Computed values

compound & symmetry & system & functional & CBM depth below vacuum [eV] \\
\hline
(110) weberite-type La$_3$TaO$_7$ surface & - & terminated by a half-occupied layer of O over 2 O and O, from the bulk band edges & DFT-HSE06 & 1.94 \\
Hf2Ru3Sb2 & R3m & (01-12) surface, ending in Ru over 2 Hf, from the bulk band edges & DFT-HSE06 & 2.67 \\
matlockite-type BaClF & P4/nmm & (001) surface, ending in Cl over Ba, from the bulk band edges & DFT-r2SCAN & 1.78 \\
GaAlO3 & R32 & (0001) surface, ending in Al over 3 O, from the bulk band edges & DFT-HSE06 & 1.36 \\
(110) MgMnGa$_4$Se$_8$ surface & P$\bar{4}$ & terminated by a half-occupied layer of Ga$_2$Se$_4$ over MgMnGa$_2$Se$_4$, from the bulk band edges & r²SCAN+rVV10 & 4.47 \\
(01$\bar{1}$5) LaInPO surface & R$\bar{3}$m & terminated by O over In, from the bulk band edges & DFT-HSE06 & 1.90 \\
(001) SrLuCuSe$_3$ surface & Cmcm & terminated by a half-occupied layer of SrCuSe over Se, from the bulk band edges & DFT-HSE06 & 3.30 \\
(100) tetragonal Sr$_2$ZnMoO$_6$ surface & - & terminated by O over O, from the bulk band edges & DFT-r2SCAN & 3.87 \\